Calculated properties

Calculations on pyrite-type zinc diselenide with r2SCAN+rVV10 yield a bulk modulus of 70 GPa. With r2SCAN, we obtain for RbPtTe in P2₁3, No. 198 a bulk modulus of 44 GPa.